With PBEsol, we obtain for trigonal Ca2AsH [P-3m1] a lowest optical phonon at the zone centre (negative if imaginary) of -456.5 cm⁻¹.
With PET-OMat-S (machine-learned potential), we obtain for rhombohedral Na2SrPbBr6 [R3] a lowest optical phonon at the zone centre (negative if imaginary) of 43.82 cm⁻¹.
With SevenNet-0 (machine-learned potential), we obtain for trigonal Nb2C [P-3m1] a lowest optical phonon at the zone centre (negative if imaginary) of 166.6 cm⁻¹.
With PBEsol, we obtain for CaBi2SnO6 [R3] (+1% uniaxial strain along [11-20]) a lowest optical phonon at the zone centre (negative if imaginary) of 71.63 cm⁻¹, a mean electronic relative permittivity of 5.651 and a long-wavelength refractive index (mean over directions) of 2.377.
With Stillinger-Weber (force field), we obtain for β-HgS [F-43m] (+3% isotropic strain within the (001) plane) a lowest optical phonon at the zone centre (negative if imaginary) of 338.5 cm⁻¹.
With PBEsol, we obtain for monoclinic K2AcLaTe4 [P2/m] a lowest optical phonon at the zone centre (negative if imaginary) of 39.12 cm⁻¹, a mean electronic relative permittivity of 6.221 and a long-wavelength refractive index (mean over directions) of 2.494.
With MACE-MPA-0 (machine-learned potential), we obtain for hexagonal MoCoP [P-62m] a lowest optical phonon at the zone centre (negative if imaginary) of 114.0 cm⁻¹.
With PBEsol, we obtain for rhombohedral GaAl6P4As3 [R3m] a lowest optical phonon at the zone centre (negative if imaginary) of 43.94 cm⁻¹, a mean electronic relative permittivity of 9.151 and a long-wavelength refractive index (mean over directions) of 3.025.